First-principles data

With r2SCAN+rVV10, we obtain for orthorhombic Cd4PoSe3 (space group Pmm2, orthorhombic) a field gradient Vzz (Po) of -17.3 ×10²¹ V/m² and a field gradient's asymmetry (Po) of 0.74.